## Pb<sub>3</sub>PtSe<sub>2</sub>Te<sub>2</sub> [Pm]
GFN1-xTB (tight binding) results
remark: doubtful: it relaxed to a cell whose proportions differ from the given one's by over 8%
unit-cell volume (8 atoms): 209.9 Å³

## Al<sub>2</sub>CoIr [P4/mmm]
DFT-PBEsol results
unit-cell volume (Z = 1): 49.67 Å³
volume per atom: 12.42 Å³

## Al<sub>2</sub>IrMo<sub>5</sub> [P-4m2]
DFT-PBEsol results
cell volume: 118.4 Å³
number of atoms in the cell: 8

## Fe<sub>3</sub>W [Pm-3m]
DFT-PBEsol results
conventional cell volume: 45.50 Å³
number of formula units Z: 1

## tetragonal Fe2B [I4/mcm]
B3LYP results
unit cell volume (12 atoms): 115.2 Å³

## Nb6C5H [C2/m]
DFT (r2SCAN) results
unit-cell volume (24 atoms): 269.0 Å³
volume per atom: 11.21 Å³

## Sr<sub>4</sub>CaSe<sub>3</sub>S<sub>2</sub> [Cm]
PET-OMat-S (machine-learned potential) results
conventional cell volume: 580.6 Å³
number of formula units Z: 2

## Sn<sub>2</sub>BaO<sub>3</sub> [Pca2<sub>1</sub>]
r2SCAN+rVV10 results
unit cell volume (Z = 4): 470.2 Å³
volume per atom: 19.59 Å³

## HfO2 [Pbcn]
DFT (r2SCAN) results
remark: doubtful: two programs disagree under PBEsol
unit cell volume: 147.0 Å³
number of formula units Z: 4

## Pt<sub>4</sub>CoGe<sub>3</sub> [I4/mmm]
DFT (r2SCAN) results
unit cell volume: 242.6 Å³
number of formula units Z: 2

## Al<sub>4</sub>Co<sub>5</sub>Si<sub>2</sub> [Immm]
DFT (r2SCAN) results
unit cell volume (22 atoms): 256.1 Å³

## LiGeSeS [P-1]
hybrid DFT (HSE06) results
cell volume: 551.5 Å³
number of atoms in the cell: 24
volume per atom: 22.98 Å³

## Zn<sub>3</sub>Hg<sub>2</sub>Be<sub>2</sub>Te<sub>7</sub> [R3m]
PBEsol0+SOC results
unit cell volume (hexagonal axes, 42 atoms): 1163 Å³

## SnPbTe<sub>2</sub> [R3m]
DFT-PBEsol results
cell volume (hexagonal axes, 12 atoms): 395.2 Å³

## xenotime HoPO<sub>4</sub>
r2SCAN+rVV10 results
unit cell volume: 279.8 Å³
number of atoms in the cell: 24
volume per atom: 11.66 Å³

## Al<sub>2</sub>Co [Fm-3m]
DFT (LDA) results
unit-cell volume: 171.8 Å³
number of atoms in the cell: 12